compound  space group  method  result
Sr₃RhO₅  C2/c, No. 15  r2SCAN meta-GGA  cell volume V 524.2 Å³; number of atoms in the cell 36; volume per atom 14.56 Å³
K₂ZnSiO₄  I4̄, No. 82  DFT-LDA  conventional cell volume 217.9 Å³; number of formula units Z 2